{"formula": "chalcopyrite copper aluminium diselenide", "xc": "r²SCAN", "thermal pressure at 300 K (a) [MPa/K]": 1.9, "thermal pressure at 300 K (b) [MPa/K]": 1.9, "thermal pressure at 300 K (c) [MPa/K]": 1.8}